Computed values

Ba2 Ga3 Ge1 Pd4 in P-4m2 by r2SCAN meta-GGA -> colour CIELAB (L*) 85, colour CIELAB (a*) -4, colour CIELAB (b*) 15, colour CIELAB (C*) 16
C1 Co1 Hf1 Ru2 in P4/mmm by r2SCAN meta-GGA -> colour CIELAB (L*) 75, colour CIELAB (a*) 1, colour CIELAB (b*) -4, colour CIELAB (C*) 4
Pd5 S2 in C2/c by r2SCAN meta-GGA -> colour CIELAB (L*) 72, colour CIELAB (a*) 4, colour CIELAB (b*) 3, colour CIELAB (C*) 5
La3Pd2Au4 in C2/m by r2SCAN meta-GGA -> colour CIELAB (L*) 68, colour CIELAB (a*) 4, colour CIELAB (b*) -8, colour CIELAB (C*) 8
Mg1 Ni1 Rh1 Sc1 in F-43m by r2SCAN meta-GGA -> colour CIELAB (L*) 77, colour CIELAB (a*) 4, colour CIELAB (b*) 18, colour CIELAB (C*) 19
C2 Pd1 Zr4 in Cmcm by r2SCAN meta-GGA -> colour CIELAB (L*) 71, colour CIELAB (a*) 3, colour CIELAB (b*) 5, colour CIELAB (C*) 5
Al1 Au3 Zr2 in Fmmm by r2SCAN meta-GGA -> colour CIELAB (L*) 82, colour CIELAB (a*) -2, colour CIELAB (b*) 5, colour CIELAB (C*) 6
VRh6Ir2 in C2/m by r2SCAN meta-GGA -> colour CIELAB (L*) 89, colour CIELAB (a*) 0.00, colour CIELAB (b*) 1, colour CIELAB (C*) 1
Ge2 In1 Pd8 in C2/m by r2SCAN meta-GGA -> colour CIELAB (L*) 79, colour CIELAB (a*) 2, colour CIELAB (b*) 6, colour CIELAB (C*) 6
Ni2 Sc3 Zn3 in P-62m by r2SCAN meta-GGA -> colour CIELAB (L*) 79, colour CIELAB (a*) 2, colour CIELAB (b*) 2, colour CIELAB (C*) 3
Pd1 Pt3 Y4 in Pmm2 by r2SCAN meta-GGA -> colour CIELAB (L*) 73, colour CIELAB (a*) -1, colour CIELAB (b*) -3, colour CIELAB (C*) 3
Au8In2Bi in P-1 by r2SCAN meta-GGA -> colour CIELAB (L*) 87, colour CIELAB (a*) 1, colour CIELAB (b*) 5, colour CIELAB (C*) 5
Ni3Ga2Al in P-3m1 by r2SCAN meta-GGA -> colour CIELAB (L*) 68, colour CIELAB (a*) -4, colour CIELAB (b*) -9, colour CIELAB (C*) 10
Au2 Ca5 Pt1 in Pbam by r2SCAN meta-GGA -> colour CIELAB (L*) 85, colour CIELAB (a*) 0.00, colour CIELAB (b*) 5, colour CIELAB (C*) 5
Sr2Pd4Sb3P in P-4m2 by r2SCAN meta-GGA -> colour CIELAB (L*) 78, colour CIELAB (a*) 0.00, colour CIELAB (b*) 32, colour CIELAB (C*) 32
Cu4 Ga2 Zr3 in C2/m by r2SCAN meta-GGA -> colour CIELAB (L*) 75, colour CIELAB (a*) 2, colour CIELAB (b*) 4, colour CIELAB (C*) 5
Ti2PdPt5 in Pbam by r2SCAN meta-GGA -> colour CIELAB (L*) 83, colour CIELAB (a*) 1, colour CIELAB (b*) -3, colour CIELAB (C*) 3
Pd1 S3 Y4 in Cmmm by r2SCAN meta-GGA -> colour CIELAB (L*) 68, colour CIELAB (a*) 1, colour CIELAB (b*) 4, colour CIELAB (C*) 4
Pd4Zn3Al2 in C2/m by r2SCAN meta-GGA -> colour CIELAB (L*) 83, colour CIELAB (a*) 0.00, colour CIELAB (b*) 24, colour CIELAB (C*) 24
C2 I1 Sr2 in P-1 by r2SCAN+rVV10 -> colour CIELAB (L*) 43, colour CIELAB (a*) 15, colour CIELAB (b*) 12, colour CIELAB (C*) 19
Ba1 Sn2 Y1 in P4/mmm by r2SCAN meta-GGA -> colour CIELAB (L*) 73, colour CIELAB (a*) 3, colour CIELAB (b*) -4, colour CIELAB (C*) 5
Ca2 Ga6 Mg1 in P-3m1 by r2SCAN meta-GGA -> colour CIELAB (L*) 84, colour CIELAB (a*) -1, colour CIELAB (b*) -1, colour CIELAB (C*) 2
Co2 Ga5 Ti1 in I4/mmm by r2SCAN meta-GGA -> colour CIELAB (L*) 79, colour CIELAB (a*) -2, colour CIELAB (b*) 5, colour CIELAB (C*) 5
Al1 Hf4 P1 in I422 by r2SCAN meta-GGA -> colour CIELAB (L*) 75, colour CIELAB (a*) -1, colour CIELAB (b*) 2, colour CIELAB (C*) 3
K2CdTl3 in Cm by r2SCAN meta-GGA -> colour CIELAB (L*) 77, colour CIELAB (a*) 1, colour CIELAB (b*) -6, colour CIELAB (C*) 6
Mo2Rh2Pt in C2/c by r2SCAN meta-GGA -> colour CIELAB (L*) 84, colour CIELAB (a*) 0.00, colour CIELAB (b*) 0.00, colour CIELAB (C*) 0.00
Bi4 Mg1 Ni2 in Cmcm by r2SCAN+rVV10 -> colour CIELAB (L*) 78, colour CIELAB (a*) -2, colour CIELAB (b*) 1, colour CIELAB (C*) 2
LaNi4In in Cmmm by r2SCAN meta-GGA -> colour CIELAB (L*) 82, colour CIELAB (a*) 1, colour CIELAB (b*) 7, colour CIELAB (C*) 8
Al3 Ni2 Tm1 in P6/mmm by r2SCAN meta-GGA -> colour CIELAB (L*) 75, colour CIELAB (a*) -6, colour CIELAB (b*) 6, colour CIELAB (C*) 8
Ba1 In2 Pd2 in I4/mmm by r2SCAN meta-GGA -> colour CIELAB (L*) 83, colour CIELAB (a*) 2, colour CIELAB (b*) 18, colour CIELAB (C*) 19
Bi2 F11 Sr1 in Ibam by r2SCAN meta-GGA -> colour CIELAB (L*) 25, colour CIELAB (a*) -2, colour CIELAB (b*) -11, colour CIELAB (C*) 12
Al1 Hf1 Ni6 in P4/mmm by r2SCAN meta-GGA -> colour CIELAB (L*) 83, colour CIELAB (a*) 1, colour CIELAB (b*) 6, colour CIELAB (C*) 6